DFT results

Task: estimate the r2SCAN result for TaGa [P4/mmm].
Answer: ΔEf -0.15 eV atom⁻¹

Task: estimate the r2SCAN result for MnFeZn6 [P4/mmm].
Answer: Mn magnetic moment 3.59 Bohr magnetons and Fe magnetic moment 2.58 Bohr magnetons

Q: What does r2SCAN+U give for Sr2MnO3F [P4/nmm]?
A: The ab-plane effective electron mass is 0.89 m0.

Task: estimate the r2SCAN+rVV10 with HSE06 band edges result for a Sb-on-Zn antisite in ZnBa2Sb2 [Ibam] (remark: further charges may be stable).
Answer: 0–0 transition energy for electron capture starting from charge state +1 0.51 eV and lattice reorganization energy λ (e⁻ capture, initial q = +1) 0.63 eV

Q: What does r2SCAN give for GaPSeS3 [P1]?
A: The ωLO,max is 566 cm-1.

Q: What does r2SCAN+SOC give for Al2RhFe [P4/mmm]?
A: The orbital contribution to the Rh magnetic moment with spins oriented along the c axis is 0.002 Bohr magnetons and the orbital moment of Rh for a-axis magnetisation is 0.012 Bohr magnetons.

Q: What does r2SCAN+rVV10 give for V2NiS4 [P-3m1]?
A: The volume is 14.9 Å³ per atom.

Q: What does r2SCAN+rVV10 with HSE06 band edges give for a Ge2Sb2Te5 (0001) [P-3m1]/KPrS2 (0001) [R-3m] junction (remark: 4f levels left out)?
A: The hole barrier from Ge2Sb2Te5 into KPrS2 is -0.243 eV and the electron barrier from KPrS2 into Ge2Sb2Te5 is -2.99 eV.

Q: What does r2SCAN give for the (110) surface of half-Heusler BiPtEr (terminated by BiPtEr over BiPtEr)?
A: The outward relaxation of surface Er atoms relative to the slab center is -0.11 Å, the outward relaxation of surface Pt atoms relative to the slab center is -0.21 Å and the outward relaxation of surface Bi atoms relative to the slab center is 0.23 Å.

Task: estimate the r2SCAN result for KNb3O8 (potassium triniobate) [Cmcm] (evaluated at temperature T = 300 K).
Answer: lattice contribution to the thermal conductivity 2.8 W/(m K), isotopically pure lattice thermal conductivity 2.8 W/(m K), phonon thermal conductivity κph in grains of size 100 nm 2.4 W/(m K), lattice thermal diffusivity (D_lat) 1.3 mm²/s, CV 2.10 MJ/(m³ K) and anharmonic linewidth/frequency (heat-capacity-weighted, %) 2.8

Q: What does PBEsol+DMFT give for VGa2O4 [Imma]?
A: The largest screened d-shell local moment in the paramagnetic phase is 2.897 Bohr magnetons and the max. instantaneous d moment is 2.983 Bohr magnetons.

Q: What does r2SCAN+rVV10 give for Hg3SeS [P21/m]?
A: The shortest Hg–S distance is 2.46 Å, the shortest Hg–Se distance is 2.56 Å and the smallest mercury–mercury separation d_min is 3.01 Å.

Task: estimate the r2SCAN result for AlIn3PN3 [P3m1].
Answer: volume 16.6 Å³ per atom

Q: What does r2SCAN give for Al8Co2Fe [Immm]?
A: The elastic shear modulus is 81 GPa and the elastic modulus (E) is 202 GPa.

Task: estimate the r2SCAN result for the (110) surface of FeBiO4 [I41md] (terminated by 2 O over BiFe).
Answer: mean of the two principal surface stresses (tension positive) 1.5 N/m

Task: estimate the PBEsol result for FrYSe2 [R-3m] (+0.8% uniaxial strain along [11-20]).
Answer: volume 32.1 Å³ per atom

Task: estimate the r2SCAN+rVV10 shifted to the HSE06 gap result for Ba2ZnZrS5 [Cmc21].
Answer: na(589 nm) 2.74, refractive index for 589 nm light polarised parallel to the b-axis 2.67 and refractive index for 589 nm light polarised parallel to the c-axis 2.51

Q: What does r2SCAN give for Y6C2TeSe3 [C2/m]?
A: The volume is 22.5 Å³ per atom.

Task: estimate the r2SCAN result for Sr2ZnSbN [P21/m].
Answer: phonon-induced slope of Eg(T) at 300 K without thermal expansion -0.17 meV/K, explicit (electron-phonon) part of the zero-point shift of Eg -70 meV and explicit electron-phonon contribution to the Eg shift at 300 K (zero-point plus thermal) -100 meV

Task: estimate the r2SCAN+U result for CrFe3Zn2O8 [R-3m].
Answer: energy above the hull (EAH) 0.0 meV atom⁻¹ and density ρ 5.33 g cm⁻³

Task: estimate the r2SCAN result for AgZn2GaS4 [I-42m].
Answer: density ρ 4.42 g cm⁻³, signed distance to the hull of all other phases (positive above) 10 meV atom⁻¹ and cohesion energy 3.36 eV atom⁻¹

Task: estimate the PBEsol+U result for PdAsO4 [Cm] (remark: without LO-TO splitting).
Answer: top zone-centre optical mode 726 cm-1

Task: estimate the r2SCAN+DMFT at 600 K with a fixed double counting, paramagnetic result for V2B2C [R-3m] (double counting: fixed, kelvin: 600).
Answer: DMFT gap in the paramagnetic phase 0.0 eV and m*/m_DFT from DMFT 1.23

Q: What does r2SCAN+rVV10 give for BePbRbBr5 [C2/c]?
A: The volume is 34.0 Å³ per atom.